Calculated properties

formula; symmetry; theory; result
D8m pentatungsten trisilicide; -; r²SCAN; unit cell volume (32 atoms) 457.0 Å³
tungstia; P4/nmm, tetragonal; MACE-MPA-0 (machine-learned potential); "unit cell volume 115.7 Å³; number of atoms in the cell 8; volume per atom 14.46 Å³"
Br6Li2PTl; R-3, rhombohedral; DFT-LDA; cell volume (hexagonal axes, Z = 3) 812.6 Å³
AgBaOS; C2/m, monoclinic; HSE; "cell volume (16 atoms) 341.1 Å³; volume per atom 21.32 Å³"
cadmium telluromolybdate; P-421m, tetragonal; r2SCAN+D4; "conventional cell volume (Z = 2) 252.0 Å³; volume per atom 14.00 Å³"
PbBi2TiO6; Cmc21; r²SCAN; "unit cell volume 647.2 Å³; number of atoms in the cell 40"
Fe3Mn2Ni3; R-3m, rhombohedral; r²SCAN; volume of the conventional unit cell (hexagonal axes, 24 atoms) 288.0 Å³
AgIrW2; Pmm2, orthorhombic; SevenNet-l3i5 (machine-learned potential); cell volume (Z = 1) 63.46 Å³